First-principles data

rev-vdW-DF2 predicts that MgSe in P63/mmc has a density of 3.46 g/cm³ and an energy above competing phases of 57 meV/atom. Experimentally, MgSe (rock salt, Fm-3m) has a density of 4.2 g/cm³.
r2SCAN gives Rb₂CuAuC₄ in P4/mmm, No. 123 (1:1 superlattice) a density of 3.894 g/cm³, a mean distance to the nearest neighbour of 1.904 Å, a lattice constant a of 4.497 Å, a lattice constant c of 10.11 Å and a mean distance from Cu to its 2 nearest neighbours of 1.832 Å.